DFT results

Calculations on Hg2CdSeS2 in Imm2 with r2SCAN+rVV10 yield a conventional cell volume of 317.8 Å³, a number of atoms in the cell of 12 and a volume per atom of 26.48 Å³.

With vdW-DF-cx, we obtain for ZrTiTe in Pnma a cell volume of 238.0 Å³ and a number of formula units Z of 4.

Calculations on AlHfIrMg in F-43m, #216 with PBEsol yield a unit cell volume (16 atoms) of 259.2 Å³.

With r²SCAN, we obtain for HfIr6Zr in P4/mmm, #123 a cell volume V (8 atoms) of 123.1 Å³.

With r²SCAN, we obtain for LiSn2Y in I4/mmm, #139 a unit cell volume of 192.1 Å³ and a number of atoms in the cell of 8.

With PBEsol, we obtain for AlAuSe2 in R-3m, #166 a volume of the conventional unit cell (hexagonal axes) of 270.7 Å³, a number of atoms in the cell of 12 and a volume per atom of 22.56 Å³.

Calculations on CoGa5U in P4/mmm, #123 with HISS yield a unit-cell volume of 117.7 Å³, a number of atoms in the cell of 7 and a volume per atom of 16.81 Å³.

With PBE, we obtain for LiMg2 in P6_3/mmc, #194 a volume of the conventional unit cell (6 atoms) of 130.0 Å³ and a volume per atom of 21.67 Å³.

Calculations on MoW in P4/nmm, #129 with MACE-MPA-0 (machine-learned potential) yield a unit-cell volume of 126.9 Å³ and a number of formula units Z of 4.

With PBEsol, we obtain for InN2P in P3m1, #156 a unit cell volume (Z = 1) of 57.60 Å³.

Calculations on HfO4Ti in Pc, #7 with PBEsol yield a cell volume (12 atoms) of 136.7 Å³ and a volume per atom of 11.39 Å³.

With BLYP, we obtain for LiNbRhTl in F-43m, #216 a unit cell volume of 274.6 Å³ and a number of formula units Z of 4.

Calculations on CsCl-type LaTl with r²SCAN yield a cell volume of 62.92 Å³ and a number of atoms in the cell of 2.

With PBEsol, we obtain for BaO6SrZr2 in Imm2, #44 a unit-cell volume of 283.5 Å³ and a number of formula units Z of 2.

Calculations on CuZr in Pm-3m, #221 with PBEsol yield a volume of the unit cell of 33.60 Å³ and a number of formula units Z of 1.

With PET-OMat-S+D3(BJ) (machine-learned potential), we obtain for Hg4SSe3 in Cm, #8 a unit cell volume (16 atoms) of 458.3 Å³.

Calculations on H4Li3Na in Pm-3m, #221 with r²SCAN yield a conventional cell volume of 78.00 Å³ and a number of atoms in the cell of 8.

Calculations on Al2NNb3 in P4_132, #213 with r²SCAN yield a unit cell volume of 348.2 Å³ and a number of atoms in the cell of 24.

With r²SCAN, we obtain for Al4C4Si in P6_3mc, #186 a conventional cell volume (18 atoms) of 201.1 Å³ and a volume per atom of 11.17 Å³.

Calculations on FePt3V in C2/c, #15 with r²SCAN yield a volume of the unit cell (Z = 4) of 287.2 Å³.

With AM05, we obtain for Cd2SrBr6 in P-62m a cell volume of 249.4 Å³ and a number of formula units Z of 1.

Calculations on CHfMoN in P3m1, #156 with r²SCAN yield a cell volume V of 90.89 Å³ and a number of atoms in the cell of 8.

With r²SCAN, we obtain for 2H delafossite AlCuO2 a unit cell volume (Z = 2) of 79.17 Å³ and a volume per atom of 9.896 Å³.

Calculations on Ta2ZrMoC4 in Pmmm with r²SCAN yield a unit cell volume (8 atoms) of 90.66 Å³.

Calculations on CGe in P3m1, #156 with r²SCAN yield a cell volume V of 238.1 Å³, a number of formula units Z of 10 and a volume per atom of 11.91 Å³.

Calculations on S2Sc4Zn in I4/mmm, #139 with r²SCAN yield a volume of the conventional unit cell (Z = 2) of 273.6 Å³ and a volume per atom of 19.54 Å³.

With PBEsol, we obtain for H3Zr2 in Ia-3d, #230 a cell volume V (Z = 8) of 403.6 Å³ and a volume per atom of 10.09 Å³.

Calculations on LaPd6Si3 in P63/m with r²SCAN yield a conventional cell volume (20 atoms) of 333.0 Å³ and a volume per atom of 16.65 Å³.

With EAM (force field), we obtain for Au5Fe in C2/m, #12 a volume of the conventional unit cell (12 atoms) of 191.8 Å³.

Calculations on CuDyNiSi2 in P4/nmm, #129 with r²SCAN yield a volume of the conventional unit cell of 150.5 Å³ and a number of formula units Z of 2.

Calculations on CoSi in R-3m with vdW-DF-cx yield a volume of the conventional unit cell (hexagonal axes) of 145.4 Å³, a number of formula units Z of 6 and a volume per atom of 12.12 Å³.

With r²SCAN, we obtain for GeMn2Mo in I4/mmm, #139 a unit cell volume (Z = 2) of 114.0 Å³ and a volume per atom of 14.25 Å³.